{"formula": "HfIr2", "sg": "C2/m", "xc": "DFT (r2SCAN)", "volume-normalized absorption cross section of a small nanosphere in water (400–700 nm) [μm²/μm³]": 9.2, "volume-normalized absorption cross section of a small nanosphere in water (700–1350 nm) [μm²/μm³]": 4.8}
{"formula": "CuZnCl3", "sg": "C2/m, No. 12", "xc": "r²SCAN+rVV10", "electron effective mass me* along the b direction [m₀]": 0.34, "electron m* at 10° relative to [101] [m₀]": 0.40, "electron m* at 23° relative to [10−1] [m₀]": 0.50}
{"formula": "K3Na2IrO6", "sg": "C2/m", "xc": "DFT (r2SCAN)", "magnitude of the spin contribution to the iridium magnetic moment in the presence of SOC [Bohr magnetons]": 0.72, "total spin moment M_spin with spin–orbit coupling (SOC) [μB per formula unit]": 1.86}
{"formula": "ordered LiZr0.5Ti0.5RhSn", "sg": "P-4m2, No. 115", "xc": "hybrid DFT (HSE06)", "theoretical minimum vertical gap between the valence and conduction bands [eV]": 1.79, "theoretical band gap in the presence of spin-orbit coupling [eV]": 1.54, "theoretical min. direct gap (incl. SOC) [eV]": 1.75}
{"formula": "Zr4InN", "sg": "P2/m, No. 10", "xc": "DFT (r2SCAN)", "indium electric field gradient (Vzz) [×10²¹ V/m²]": -9.57, "electric field gradient asymmetry η at the indium nucleus": 0.82, "In quadrupolar coupling constant CQ (absolute value) [MHz]": 179, "highest zero-field quadrupole resonance frequency of the In nuclei [MHz]": 28.1, "nitrogen electric field gradient (Vzz) [×10²¹ V/m²]": -1.77, "electric field gradient asymmetry η at the nitrogen nucleus": 0.22}
{"formula": "ScAgV2O7", "sg": "C2", "xc": "PET-OMat-S (machine-learned potential)", "Hill shear modulus [GPa]": 30.22, "Young's modulus (Voigt–Reuss–Hill average) [GPa]": 81.24, "VRH Poisson's ratio": 0.344, "polycrystalline P-wave velocity [km/s]": 5.740, "polycrystalline shear wave velocity [km/s]": 2.798, "ΘD (elastic) [K]": 385.2}
{"formula": "LiTa3O8", "sg": "C2/c, No. 15", "case": "O-site F, 8f (0.15, 0.05, 0.06), growth conditions giving the lowest defect formation energy", "xc": "r²SCAN with HSE06 band edges", "remark": "further charges may be stable", "charge-state +1 formation energy (EF at the VB maximum) [eV]": -3.78, "charge-state 0 formation energy (EF at the VB maximum) [eV]": 0.82}
{"formula": "Ba2Au6ZnBi", "sg": "C2/m", "xc": "DFT (r2SCAN)", "unscreened Drude ħω_p [eV]": 3.41, "lowest bare plasma energy over all polarisations [eV]": 2.08, "lowest volume plasmon energy Ep [eV]": 8.77, "localized surface plasmon resonance quality factor −ε1/ε2 at 633 nm": 0.46, "total solar absorptance of an opaque surface [%]": 40, "visible light transmission (VLT) through a 10 nm film [%]": 31}